Calculations on Ni<sub>5</sub>Cu<sub>2</sub>Zn<sub>5</sub> (C2/m) with DFT (r2SCAN) yield an energy above the convex hull of 61 meV atom⁻¹, a cohesive energy per atom of 3.35 eV per atom, a DOS at the Fermi level of 0.42 per eV per atom, a bare Sommerfeld coefficient of 11.9 mJ/(mol K²) and a D<sub>calc</sub> of 8.92 g/cm^3.
With DFT (r2SCAN), we obtain for Hf<sub>2</sub>Ni<sub>2</sub>Cu (Immm) an energy above the convex hull of 54 meV atom⁻¹, a cohesive energy per atom of 5.56 eV per atom, a DOS at the Fermi level of 0.67 per eV per atom, a bare Sommerfeld coefficient of 7.95 mJ/(mol K²), a D<sub>calc</sub> of 11.87 g/cm^3 and a formation energy E<sub>f</sub> calculated with spin–orbit coupling (SOC) of -0.375 eV per atom.
Calculations on Ge–P–Te–S glass (5 at.% Ge, 15 at.% P, 45 at.% Te and 35 at.% S) with r²SCAN+rVV10 (remark: a learned potential made the glass; the alloy has partly unmixed) yield a S<sub>vib</sub> at T = 300 K of 4.76 k_B per atom and a vibrational zero-point energy of 32.8 meV atom⁻¹.
Calculations on RuO(NO<sub>3</sub>)<sub>2</sub> (P4bm) with PET-OMat, harmonic, on a structure that the potential relaxed and DFT didn't yield an upper-to-lower edge frequency ratio of the lowest phonon band gap (machine-learning potential, 1 if no gap) of 1.5, an E<sub>ZP</sub> (ML potential) of 101.9 meV atom⁻¹ and a S<sub>vib</sub> (298 K, MLIP) of 164 J/(mol K).
Calculations on RuNi<sub>5</sub>Cu<sub>4</sub> (P4/mmm) with PBEsol+DMFT yield a Sommerfeld constant of 35.50 mJ/(mol K²).
With DFT (r2SCAN), we obtain for YbMgGe (Pnma) an energy above the convex hull of 10 meV atom⁻¹, a cohesive energy per atom of 3.20 eV per atom, a DOS at the Fermi level of 0.69 per eV per atom, a bare Sommerfeld coefficient of 4.89 mJ/(mol K²), a D<sub>calc</sub> of 6.70 g/cm^3 and a formation energy E<sub>f</sub> calculated with spin–orbit coupling (SOC) of -0.665 eV per atom.
With DFT (r2SCAN), we obtain for CaCuSn (Imm2) an energy above the convex hull of 4 meV atom⁻¹, a cohesive energy per atom of 3.58 eV per atom, a DOS at the Fermi level of 0.34 per eV per atom, a bare Sommerfeld coefficient of 2.43 mJ/(mol K²), a D<sub>calc</sub> of 5.56 g/cm^3 and a formation energy E<sub>f</sub> calculated with spin–orbit coupling (SOC) of -0.497 eV per atom.
With DFT (r2SCAN), we obtain for Hf2PtAg3 (P4mm) an energy above the convex hull of 83 meV atom⁻¹, a cohesive energy per atom of 4.86 eV per atom, a DOS at the Fermi level of 0.27 per eV per atom, a bare Sommerfeld coefficient of 3.84 mJ/(mol K²), a D<sub>calc</sub> of 13.42 g/cm^3 and a formation energy E<sub>f</sub> calculated with spin–orbit coupling (SOC) of -0.356 eV per atom.